Crystal; Symmetry; Method; Result
orthorhombic MoN2F5; #71; r2SCAN+U+rVV10; "distance to the convex hull 50 meV atom⁻¹; mass density 2.83 g/cc"
orthorhombic K2CrOF5; #63; r2SCAN+U; "distance to the convex hull 52 meV atom⁻¹; mass density 2.97 g/cc"
Zn4AsPI2; I-4; r2SCAN+rVV10; "distance to the convex hull 2 meV atom⁻¹; E_coh 2.43 eV per atom; mass density 4.96 g/cc; formation energy per atom including spin-orbit coupling -0.396 eV per atom"
Cs2PdBi2; Cmcm; r2SCAN+rVV10; "distance to the convex hull 0.0 meV atom⁻¹; E_coh 2.73 eV per atom; mass density 6.58 g/cc; formation energy per atom including spin-orbit coupling -0.503 eV per atom"
V2O3(OH)2; C2/m; r2SCAN+U+rVV10; "distance to the convex hull 46 meV atom⁻¹; mass density 3.58 g/cc"
trigonal platinum silver thallium hydride (PtAgTlH6); #149; r2SCAN; "distance to the convex hull 47 meV atom⁻¹; E_coh 2.73 eV per atom; mass density 7.32 g/cc; formation energy per atom including spin-orbit coupling 0.022 eV per atom"
rhombohedral Ba-Ni-Cu compound Ba2NiCu; #160; r2SCAN+rVV10; "distance to the convex hull 36 meV atom⁻¹; E_coh 3.35 eV per atom; mass density 4.93 g/cc"
half-Heusler YPdBi; #216; r2SCAN; "distance to the convex hull 0.0 meV atom⁻¹; E_coh 4.55 eV per atom; mass density 8.98 g/cc; formation energy per atom including spin-orbit coupling -1.012 eV per atom"